According to r2SCAN, Hg1 P2 in No. 33 has a linear strain along a (%) per 1% increase in volume of 0.24, an axial strain ε_b (%) at a volume strain of 1% of 0.40 and a percent change in lattice parameter c per 1% change in volume of 0.36.